Calculated properties

PrRh2Ge2 [I4/mmm], (001) surface, ending in half a plane of Pr over Ge
functional: r2SCAN
specific surface energy: 1.28 J m⁻²

Pd$_{10}$NiBi$_{5}$Te$_{7}$ [P3m1, No. 156], (0001) face
functional: r2SCAN
specific surface energy: 0.15 J m⁻²

orthorhombic TiLa$_{2}$O$_{5}$, (101) face, O termination above Ti
functional: r2SCAN
specific surface energy: 1.02 J m⁻²

silicon nitride [Imma, No. 74], (001) face
functional: r2SCAN
remark: may be polar
specific surface energy: 2.33 J m⁻²
experiment: Si3N4 (phase not stated): mean surface energy 1.8 J/m² (clean powder)

manganese metastannate [Pnma, No. 62], (102) face
functional: r²SCAN+U
specific surface energy: 1.32 J m⁻²

FeMn$_{3}$Ti$_{4}$ [Im$\bar{3}$m, No. 229], (110) face
functional: r2SCAN
specific surface energy: 1.97 J m⁻²

Rb2PtTe2 [Immm], (110) surface
functional: r²SCAN+rVV10
specific surface energy: 0.30 J m⁻²

KHoP4O12 [C2/c], (110) surface, ending in O over Ho
functional: r2SCAN
specific surface energy: 0.61 J m⁻²